Simulation summary

FePd6Au intermetallic (P4/mmm, no. 123)
functional: DFT (r2SCAN)
magnetic moment per formula unit: 5.29 μB

vanadium tungsten silicide VWSi (F-43m, no. 216)
functional: DFT (PBE)
remark: another spin order may be lower
magnetic moment per formula unit: 1.07 μB

cerium silver germanide CeAgGe (P6_3mc, no. 186)
functional: DFT (r2SCAN)
remark: other calculations of this phase find no net moment
magnetic moment per formula unit: 1.01 μB

magnesium uranium fluoride MgUF6 (R-3, no. 148)
functional: r2SCAN+rVV10
magnetic moment per formula unit: 2.0 μB

hafnium aluminum germanide Hf4Al3Ge5 (Pmm2, no. 25)
functional: DFT (r2SCAN)
magnetic moment per formula unit: 0.00 μB

Mn5FeOsIr3 intermetallic (I4_1md, no. 109)
functional: DFT (r2SCAN)
magnetic moment per formula unit: 0.00 μB

Ti2CoIn intermetallic (P4/mmm, no. 123)
functional: DFT (r2SCAN)
magnetic moment per formula unit: 0.00 μB

VCo intermetallic (Pm-3m, no. 221)
functional: hybrid DFT (HSE06)
magnetic moment per formula unit: 2.00 μB